Simulation summary

We ran r²SCAN on VPt2SSe5 (#8) (remark: another spin order may be lower) and found that its net magnetic moment is 1.01 μB per formula unit.

When Al2SnAs2 (#14) is calculated with r2SCAN+rVV10, the net magnetic moment is 0.00 μB per formula unit.

When EuNi9As5 (#194) is calculated with PBE+U (remark: another spin order may be lower), the net magnetic moment is 7.18 μB per formula unit.

We ran r2SCAN+U on CoInGaO4 (#74) and found that its net magnetic moment is 0.00 μB per formula unit.

We ran r2SCAN+rVV10 on CuRe2O8 (cupric perrhenate) (#2) and found that its net magnetic moment is 1.00 μB per formula unit.

We ran r2SCAN+rVV10 on Rb2CuZnAlTe4 (#23) and found that its net magnetic moment is 0.00 μB per formula unit.

When Ga9Al7O24 (#6) is calculated with r²SCAN, the net magnetic moment is 0.00 μB per formula unit.

We ran r²SCAN on ZnNiPt2O6 (#146) (remark: the magnetic order is undecided) and found that its net magnetic moment is 2.0 μB per formula unit.

When HoCu2In (Fm-3m) is calculated with PBEsol (remark: other calculations of this phase find no net moment), the net magnetic moment is 3.70 μB per formula unit.

When La2SF4 (R-3m) is calculated with r²SCAN, the net magnetic moment is 0.00 μB per formula unit.

When GdAsSO2 (#8) is calculated with r²SCAN (remark: another spin order may be lower), the net magnetic moment is 6.98 μB per formula unit.

We ran LDA on MoNi3 (R-3m) (remark: another spin order may be lower) and found that its net magnetic moment is 0.86 μB per formula unit.